DFT results

Ba2CaUO6 in P21/c, electrons | HSE06 + spin-orbit coupling (remark: The electrons are so heavy that they may hop rather than move in bands, which the calculation assumes) | maximum power factor divided by relaxation time at 300 K 0.42 ×10¹⁰ W/(m K² s) | maximum power factor divided by relaxation time at 600 K 0.22 ×10¹⁰ W/(m K² s) | maximum power factor divided by relaxation time at 900 K 0.15 ×10¹⁰ W/(m K² s)